DFT results

Within r2SCAN+rVV10, FrK3I4 (#13) is found to have an E_hull of 30 meV per atom, a density of 3.72 g/cm^3 and a heat of formation with spin-orbit effects included of -1.663 eV/atom.

Within r2SCAN, Cs2Pu3O8(SeO3)2 (#2) is found to have an E_hull of 0.0 meV per atom, an energy of cohesion of 4.86 eV/atom, a density of 5.65 g/cm^3 and a heat of formation with spin-orbit effects included of -2.239 eV/atom.

Within r2SCAN+U, Ca6Co3FeO12 (#5) is found to have an E_hull of 11 meV per atom and a density of 4.48 g/cm^3.

Within r2SCAN+rVV10, C15H17FeI2N2O3 (#2) is found to have an E_hull of 259 meV per atom, an energy of cohesion of 4.70 eV/atom, a density of 2.23 g/cm^3 and a heat of formation with spin-orbit effects included of -0.166 eV/atom.